Simulation summary

Calculations on triclinic BaYMgNbO6 (P1) with DFT (r2SCAN) yield a largest linear electro-optic coefficient of 4.47 pm/V, a (n³r)_max of 38.6 pm/V and a maximum electro-optic figure of merit n³r/ε (ε along the field) of 2.01 pm/V.

With r²SCAN+rVV10, we obtain for alpha-Cs3Sb2Cl9 (P-3m1) a largest linear electro-optic coefficient of 0.00 pm/V, a (n³r)_max of 0.00 pm/V and a maximum electro-optic figure of merit n³r/ε (ε along the field) of 0.00 pm/V.